When Sn3La5Br (P6_3/mcm) is calculated with r2SCAN meta-GGA, the permittivity at 633 nm (ε1) is 6.9 and the permittivity at 633 nm (ε2) is 14.
When SrPd2Zn4 (P42/mnm) is calculated with r2SCAN meta-GGA, the interband ε2 (0.5 eV) is 44, the interband ε2 (0.75 eV) is 24, the interband ε2 (1 eV) is 19, the interband ε2 (1.25 eV) is 18, the interband ε2 (1.5 eV) is 14 and the interband ε2 (2 eV) is 15.
We ran HSE06+D3(BJ) on ZrMo2O8 (zirconium molybdate) (C2/m) (remark: without LO-TO splitting) and found that its top optical phonon is 1045 cm⁻¹.
When Ti4SiC2Sb (P-6m2) is calculated with r2SCAN meta-GGA, the nearest neighbours (Ti–C) is 2.13 Å, the nearest neighbours (Ti–Si) is 2.69 Å and the nearest neighbours (Ti–Sb) is 2.88 Å.